r2SCAN and HSE06 predicts that orthorhombic BaCuPO4F [P212121] (remark: signs depend on the cell's orientation) has a d14 coefficient of 1.2 pC/N, a d25 coefficient of 3.4 pC/N and a d36 coefficient of -3.0 pC/N.
DFT-r2SCAN gives cubic Rh4GaLiO8 [F-43m] (remark: signs depend on the cell's orientation) a d14 coefficient of -0.7 pC/N.
DFT-r2SCAN predicts that rhombohedral GaZn3B6PO12 [R3m] (remark: signs depend on the cell's orientation) has a d15 coefficient of 0.9 pC/N, a d22 coefficient of -0.6 pC/N, a d31 coefficient of 0.3 pC/N and a d33 coefficient of -0.3 pC/N.
r2SCAN+rVV10 and r2SCAN predicts that monoclinic Ga4BaSe7 [Pc] (remark: signs depend on the cell's orientation) has a d11 coefficient of -6.7 pC/N, a d12 coefficient of 1.8 pC/N, a d13 coefficient of 4.2 pC/N, a d15 coefficient of 0.9 pC/N, a d24 coefficient of -11.0 pC/N and a d26 coefficient of -2.4 pC/N.